{"compound": "InIrO4", "space_group": "#109", "method": "DFT (r2SCAN)", "intensity reflection coefficient at 450 nm [%]": 22, "intensity reflection coefficient at 550 nm [%]": 28, "intensity reflection coefficient at 633 nm [%]": 20, "intensity reflection coefficient at 650 nm [%]": 18}
{"compound": "ScTiBe2Si2", "space_group": "#164", "method": "DFT (r2SCAN)", "intensity reflection coefficient at 450 nm [%]": 47, "intensity reflection coefficient at 550 nm [%]": 49, "intensity reflection coefficient at 633 nm [%]": 49, "intensity reflection coefficient at 650 nm [%]": 49}